LDA run on tetragonal ZrH2 finished: cell volume V = 52.38 Å³, number of formula units Z = 2
r²SCAN+U run on NpTi2O6 (space group #12) finished: unit-cell volume (Z = 2) = 224.1 Å³, volume per atom = 12.45 Å³
PET-OMAD-S (machine-learned potential) run on B19 VPt finished: cell volume V = 55.05 Å³, number of formula units Z = 2
r2SCAN run on Li2YbGeO2S2 (space group C2) finished: cell volume (16 atoms) = 250.4 Å³